Calculated properties

compound & symmetry & method & result \\
\hline
K2ZnI4 & P2_1 & r²SCAN+rVV10 & net moment 0.00 μB/formula unit \\
CaTiV2O8 & P21/m & r²SCAN & magnetic moment per formula unit 0.00 μB \\